Simulation summary

- BaPbSn2O6 [P4/mmm]: LDA+U cell volume (Z = 1) 134.9 Å³, volume per atom 13.49 Å³
- HoAuSi [P63mc]: r²SCAN cell volume (Z = 2) 121.2 Å³
- Ba3FeO5 [I422]: r²SCAN cell volume (36 atoms) 625.7 Å³
- PbHgSSe [P3m1]: GGA-PBE cell volume 129.5 Å³, number of formula units Z 1
- calcium magnesium oxide (CaMgO2) [Fd-3m]: GGA-PBE cell volume 756.6 Å³, number of atoms in the cell 64
- Cr4CuTe8 [F-43m]: GGA-PBEsol cell volume 1261 Å³, number of formula units Z 4
- NbW2CN2 [Cm]: DFT-LDA cell volume 122.1 Å³, number of atoms in the cell 12
- BaCaCl4 [P21/c]: r2SCAN+rVV10 cell volume 627.1 Å³, number of formula units Z 4